DFT results

revPBE predicts that Be<sub>2</sub>MgAs<sub>2</sub> (#164) has a unit cell volume of 82.29 Å³, a number of atoms in the cell of 5 and a volume per atom of 16.46 Å³.
SevenNet-l3i5 (machine-learned potential) gives Pb<sub>4</sub>Mg<sub>4</sub>Te<sub>3</sub>SSe<sub>4</sub> (#1) a unit cell volume of 435.6 Å³ and a number of formula units Z of 1.
revPBE predicts that AlBNAs (#160) has a unit cell volume (hexagonal axes) of 153.7 Å³ and a number of formula units Z of 3.
DFT (r2SCAN) predicts that MoHgPbO<sub>5</sub> (#2) has a unit cell volume (16 atoms) of 270.2 Å³.
optB86b-vdW gives AuSe2 (P-3m1) a unit cell volume (Z = 1) of 62.67 Å³.
DFT (PBEsol) predicts that AgAuCuPSe4 (I-4) has a unit cell volume (Z = 2) of 360.7 Å³.
DFT (r2SCAN) predicts that Sn<sub>2</sub>AlBa<sub>3</sub>O<sub>9</sub> (#164) has a unit cell volume (15 atoms) of 201.2 Å³ and a volume per atom of 13.41 Å³.
PET-OMAD-S (machine-learned potential) predicts that B11 TiAu (P4/nmm) has a unit cell volume of 65.57 Å³, a number of formula units Z of 2 and a volume per atom of 16.39 Å³.
DFT (r2SCAN) gives LaKGeO<sub>4</sub> (#129) a unit cell volume (Z = 2) of 191.1 Å³.
DFT-LDA gives CaGeN (#129) a unit cell volume of 90.66 Å³ and a number of formula units Z of 2.
r2SCAN+rVV10 predicts that Ge<sub>4</sub>O<sub>2</sub>SeTe (#6) has a unit cell volume of 165.3 Å³, a number of formula units Z of 1 and a volume per atom of 20.67 Å³.
HISS predicts that SnPdTi<sub>6</sub> (#200) has a unit cell volume (Z = 1) of 133.7 Å³.
DFT (r2SCAN) predicts that Zn3SnSe4 (I-42m) has a unit cell volume of 416.5 Å³, a number of formula units Z of 2 and a volume per atom of 26.03 Å³.
r2SCAN+rVV10 predicts that Hf<sub>2</sub>LuNaO<sub>6</sub> (#146) has a unit cell volume (hexagonal axes, 30 atoms) of 379.2 Å³.
DFT (r2SCAN) predicts that Al<sub>2</sub>SrTe<sub>2</sub>Se<sub>2</sub> (#30) has a unit cell volume (Z = 2) of 427.8 Å³ and a volume per atom of 30.56 Å³.
DFT (PBEsol) gives Mo2FeB2 (P4/mbm) a unit cell volume of 102.2 Å³, a number of formula units Z of 2 and a volume per atom of 10.22 Å³.